First-principles data

At the DFT (r2SCAN) level, monoclinic RbTlIn2Cl4 in P2/m, #10 shows a volume of the conventional unit cell (8 atoms) of 269.4 Å³ and a volume per atom of 33.68 Å³. At the DFT (r2SCAN) level, CeOs2RhB2 in Cmmm shows a volume of the conventional unit cell (12 atoms) of 160.7 Å³. According to RPBE, monoclinic ZrTaSiGe in Pm, #6 has a volume of the conventional unit cell of 140.5 Å³, a number of formula units Z of 2 and a volume per atom of 17.56 Å³. According to DFT (PBE), PbPtF6 in R-3m has a volume of the conventional unit cell (hexagonal axes, Z = 3) of 349.3 Å³. According to DFT (r2SCAN), tetragonal LiMnS2 in I41/amd, #141 has a volume of the conventional unit cell (16 atoms) of 258.1 Å³. At the hybrid DFT (HSE06) level, Mg14HgZnO16 in P4/mmm shows a volume of the conventional unit cell (32 atoms) of 311.4 Å³. According to DFT (r2SCAN), cubic Lu6Co19Ru4 in F-43m, #216 has a volume of the conventional unit cell (Z = 4) of 1634 Å³. At the r²SCAN+rVV10 level, trigonal titanium disulfide in P-3m1, #164 shows a volume of the conventional unit cell (Z = 1) of 57.69 Å³ and a volume per atom of 19.23 Å³.